Computed values

With r2SCAN, we obtain for TaWNi12Ga2 (I4/mmm) a mean density of states in a window of roughly ±0.4 eV centred on EF of 0.532 states/eV per atom and a ΔH_mix relative to WNi6Ga (P4/mmm) and TaNi6Ga (P4/mmm) of -3.284 meV atom⁻¹.
With MVS, we obtain for BaCaCuZn4Ge3 (Pmm2) (1 + 1 superlattice) a mean density of states in a window of roughly ±0.4 eV centred on EF of 0.291 states/eV per atom.
With HSE06, we obtain for oxygen on the nitrogen site (next to 3 Sc and 3 Zr) in Zr5Sc3N8 (R-3m, No. 166) (1/16 substitution) a mean density of states in a window of roughly ±0.4 eV centred on EF of 0.232 states/eV per atom.
Calculations on zirconium on the niobium site in Rh5NbMg4 (P4/mmm, No. 123) (1/4 substitution) with r2SCAN yield a mean density of states in a window of roughly ±0.4 eV centred on EF of 0.493 states/eV per atom.
Calculations on Al2Ni8P (Immm, No. 71) (+2.4% uniaxial strain parallel to [100]) with r2SCAN yield a mean density of states in a window of roughly ±0.4 eV centred on EF of 0.717 states/eV per atom, a strain-induced change in total energy of 5.410 meV atom⁻¹ and a uniaxial normal stress (compression negative) of 6.580 GPa.
Calculations on Ti4Sc3HfP4 (I4mm, No. 107) with r2SCAN+SOC yield a mean density of states in a window of roughly ±0.4 eV centred on EF of 0.668 states/eV per atom and a ΔH_mix relative to ScTiP (P4/nmm) and HfTiP (P4/nmm) of -0.654 meV atom⁻¹.
With r2SCAN+rVV10, we obtain for neutral copper on the iron site in CuPdPtFe (I-4m2, No. 119) (32 atoms per supercell) a mean density of states in a window of roughly ±0.4 eV centred on EF of 0.420 states/eV per atom, a DOS spin polarization near EF of -39.32 %, a net spin magnetisation per cell of 28.65 μ_B and a largest on-site spin moment of 3.486 μ_B.
With HSE06, we obtain for bismuth on the tin site (site 1 of 3) in ordered Sn0.375Ge0.625 (Pmm2, No. 25) (1/12 substitution) a mean density of states in a window of roughly ±0.4 eV centred on EF of 0.155 states/eV per atom.
With MVS, we obtain for Mn2BaPSb (I4mm, No. 107) (non-spin-polarized) a mean density of states in a window of roughly ±0.4 eV centred on EF of 1.187 states/eV per atom.
Calculations on Li substituting for Ga (site 4 of 4) in Ga7Al3 (P-1) (1 in 28) with HSE06 (remark: doubtful: the cells may differ in a second way, such as a distortion that only some of them made, so their differences needn't come from the stated change) yield a mean density of states in a window of roughly ±0.4 eV centred on EF of 0.314 states/eV per atom.
Calculations on PtRh2Nb (P4/mmm, No. 123) with vdW-DF3-opt2 yield a mean density of states in a window of roughly ±0.4 eV centred on EF of 0.591 states/eV per atom.
Calculations on Pt8Ru (I4/mmm, No. 139) with LDA yield a mean density of states in a window of roughly ±0.4 eV centred on EF of 1.545 states/eV per atom.